Task: estimate the LDA result for Pb₂MgS₃ [Pmn2₁].
Answer: unit cell volume 282.1 Å³ and number of formula units Z 2